First-principles data

We ran spin-polarised G0W0@r2SCAN (with PBEsol+U's spin-orbit coupling added) on monoclinic Co3O2F4 [P2_1/c] (start: r²SCAN) and found that its splitting of the conduction edge between the spins by G0W0 from r2SCAN with spin-orbit coupling is 0.00 eV and its margin from the conduction edge up to the lowest empty d level by G0W0 from r2SCAN with spin-orbit coupling is 0.00 eV.